DFT results

According to r²SCAN+rVV10, P21/m Nb2Se3(10-1)/Ia-3 Lu2O3(100) has a minimum distance across the interface d_min of 1.94 angstrom and an interface dipole potential step ΔV of 0.74 eV.
At the r²SCAN level, Cd5Mg2Te7 (R3m) (-2.4% uniaxial strain along [0001]) shows an average lateral strain of 0.691 %.
According to r²SCAN+rVV10, AgPuBr6 (C2/m) has an E_hull of 30 meV per atom, an E_coh per atom of 3.05 eV per atom, a density ρ of 5.56 g/cc and a SOC-corrected formation energy of -1.064 eV per atom.
According to r²SCAN, AgMnTaS4 (Imma) has a 4d orbital population per Ag atom (occupied states) of 9.7, a silver 4d band centre (filled states only, Fermi level at zero) of -3.98 eV, a 3d orbital population per Mn atom (occupied states) of 5.3, a manganese 3d band centre (filled states only, Fermi level at zero) of -3.25 eV, a 5d orbital population per Ta atom (occupied states) of 3.5 and a 3p orbital population per S atom (occupied states) of 4.8.
According to r²SCAN+rVV10, Sr5Bi3N (I4/mcm) has an average partial charge on strontium by Bader partitioning of 1.36 e, an average partial charge on bismuth by Bader partitioning of -1.61 e and an average partial charge on nitrogen by Bader partitioning of -1.94 e.
At the r²SCAN level, V6Mo5Si (Immm) shows a real part of the dielectric constant at a wavelength of 633 nm of -2.5 and an imaginary relative permittivity (2nk) at 633 nm of 32.
At the r²SCAN+SOC level, electrons in Zn2Sn2As3P (C2) (remark: The undoped crystal's own electrons and holes change the coefficient by 10 μV/K or more up to 10¹⁸ per cm³ at 900 K, and the second set's often at heavier doping and lower temperature too. Those values hang on the gap, and on giving electrons and holes the same relaxation time. r2SCAN usually makes a gap too narrow. HSE06 gives these bands a gap of 0.95 eV) shows a maximum PF/τ at 300 K with a Seebeck coefficient of at least 100 μV/K in magnitude of 0.80 ×10¹⁰ W/(m K² s).
At the r²SCAN+rVV10 level, Ba3Cu2As4 (C2/m) shows an electric field gradient (EFG) Vzz at copper nuclei of -6.02 ×10²¹ V/m², an EFG asymmetry parameter η at the Cu site of 0.93, an absolute value of the nuclear quadrupole coupling constant of copper of 32.0 MHz and a highest pure quadrupole resonance frequency of copper of 18.2 MHz.
At the PBEsol+SOC level, HfCuSiAs (P4/nmm) shows a ħΩ_p of 3.4 eV, a Fermi-surface rms of the electron group velocity of 0.64 ×10⁶ m/s, a logarithmic moment ωln of the Eliashberg function of 22 meV, a root-mean-square phonon energy ħω_2 weighted by electron–phonon coupling of 28 meV, a λ⟨(ħω)²⟩ of 140 meV² and a median phonon energy weighted by α²F(ω)/ω of 26 meV.
At the PET-OMat-S (machine-learned potential) level, Hf6CrPb2 (P-62m) shows a c44 of 70.40 GPa, a maximum zone-centre vibrational frequency of the computational cell of 269.8 cm-1, a polycrystalline Poisson's ratio ν (Hill average) of 0.309, a polycrystalline longitudinal sound velocity of 3.448 km/s, a shear sound speed (polycrystalline) of 1.812 km/s and an elastic Debye temperature θD of 215.9 K.
According to r²SCAN+U, MnGaTeO6 (C2/c) has a frequency of the highest phonon mode of 726 cm-1, a maximum ωLO(Γ) of 722 cm-1, a DOS-weighted average phonon frequency ωav of 400 cm-1, a Debye temperature from the mean phonon frequency of 767 K, a maximum phonon gap width Δω_max of 0 cm-1 and a ZPE of 74.4 meV per atom.
According to HSE06+SOC, mobile electrons in Rb2PO3F (Pnma) has a peak relaxation-time-normalized power factor at 300 K of 2.9 ×10¹⁰ W/(m K² s), a peak relaxation-time-normalized power factor at 600 K of 8.1 ×10¹⁰ W/(m K² s) and a peak relaxation-time-normalized power factor at 900 K of 15 ×10¹⁰ W/(m K² s).